CaCd2As2 [P-3m1] by CHGNet 0.3.0 (machine-learned potential) → unit cell volume 124.6 Å³, number of atoms in the cell 5